First-principles data

* SiO2 (C2221): Vashishta (force field) volume of the conventional unit cell (Z = 8) 344.9 Å³
* Th3ScPb3Bi (Cm, no. 8): GGA-PBEsol volume of the conventional unit cell (16 atoms) 498.7 Å³
* PdGaS3 (Pnnm): r2SCAN+rVV10 volume of the conventional unit cell 423.6 Å³, number of atoms in the cell 20, volume per atom 21.18 Å³
* 6R-tantalum disulfide (R3m, no. 160): PBE+D3(BJ) volume of the conventional unit cell (hexagonal axes, 18 atoms) 331.6 Å³, volume per atom 18.42 Å³
* Ti5Co4Al (P4/mmm, no. 123): MACE-MPA-0 (machine-learned potential) volume of the conventional unit cell 138.5 Å³, number of atoms in the cell 10
* TiTa2Si6 (C222, no. 21): r²SCAN volume of the conventional unit cell (18 atoms) 256.6 Å³
* Ni2Cu3Au3 (P2/m, no. 10): r²SCAN volume of the conventional unit cell (Z = 1) 110.2 Å³
* Ni6MnO7 (R-3m, no. 166): r2SCAN+U volume of the conventional unit cell (hexagonal axes) 394.0 Å³, number of formula units Z 3
* Na2ErPuO6 (R-3, no. 148): r²SCAN volume of the conventional unit cell (hexagonal axes) 406.2 Å³, number of atoms in the cell 30
* TiTaCN (P4/mmm, no. 123): GGA-PBE volume of the conventional unit cell 41.89 Å³, number of formula units Z 1
* ordered Ge0.125Si0.875C (F-43m, no. 216): GFN1-xTB (tight binding) volume of the conventional unit cell 728.8 Å³, number of atoms in the cell 64, volume per atom 11.39 Å³
* TaAlPt4 (F-43m, no. 216): mBEEF volume of the conventional unit cell 378.0 Å³, number of formula units Z 4
* Hg2HfI6 (R-3): GGA-PBE volume of the conventional unit cell (hexagonal axes, 27 atoms) 1382 Å³
* NaBS4O14 (P21/c, no. 14): r²SCAN volume of the conventional unit cell 1142 Å³, number of formula units Z 4
* EuRu4Sb12 (Im-3): B3LYP volume of the conventional unit cell 846.3 Å³, number of formula units Z 2
* tantalum diarsenide (TaAs2) (C2/m, no. 12): PET-OMAD-S (machine-learned potential) volume of the conventional unit cell 212.5 Å³, number of atoms in the cell 12
* AlGa3Te10 (Cm, no. 8): r2SCAN+rVV10 volume of the conventional unit cell 912.1 Å³, number of formula units Z 2, volume per atom 32.58 Å³
* MgZnO2 (P-4m2, no. 115): GGA-PBEsol volume of the conventional unit cell 48.27 Å³, number of formula units Z 1, volume per atom 12.07 Å³
* δ-yttrium dihydride (Fm-3m, no. 225): r²SCAN volume of the conventional unit cell (Z = 4) 140.6 Å³
* CsGaTe2 (C2, no. 5): SOGGA volume of the conventional unit cell 718.3 Å³, number of atoms in the cell 16, volume per atom 44.89 Å³
* K4In4Ta5W3O24 (R3m): r²SCAN volume of the conventional unit cell (hexagonal axes, 120 atoms) 1764 Å³
* Rb2TeCl2Br4 (I4/m, no. 87): vdW-DF-C09 volume of the conventional unit cell 569.3 Å³, number of atoms in the cell 18
* Cs3KGaI5 (P1, no. 1): PET-MAD-S 1.6 (machine-learned potential) volume of the conventional unit cell (10 atoms) 521.6 Å³
* Sc3MgC2 (P63/mmc): r²SCAN volume of the conventional unit cell (Z = 2) 214.0 Å³
* Mo2TcC (R-3m, no. 166): r²SCAN volume of the conventional unit cell (hexagonal axes) 156.0 Å³, number of atoms in the cell 12, volume per atom 13.00 Å³
* Y3Pd2Cu (P4/mmm): SG4 volume of the conventional unit cell 123.8 Å³, number of atoms in the cell 6, volume per atom 20.64 Å³
* NaLi2F3 (P2/m): GGA-PBEsol volume of the conventional unit cell 115.5 Å³, number of formula units Z 2
* Li2AgF5 (Cmcm, no. 63): PET-MAD-S 1.6 (machine-learned potential) volume of the conventional unit cell 421.7 Å³, number of formula units Z 4
* YPaPt2 (Fm-3m, no. 225): r²SCAN volume of the conventional unit cell 345.3 Å³, number of atoms in the cell 16, volume per atom 21.58 Å³
* Mg2Ga2WO4(OH)2Se2 (P3m1): r2SCAN+rVV10 volume of the conventional unit cell (Z = 1) 181.6 Å³, volume per atom 12.11 Å³
* MgPtH2 (R-3m): r²SCAN volume of the conventional unit cell (hexagonal axes, 36 atoms) 390.2 Å³, volume per atom 10.84 Å³
* TiTa2NbC4 (P4/mmm, no. 123): r²SCAN volume of the conventional unit cell 87.40 Å³, number of formula units Z 1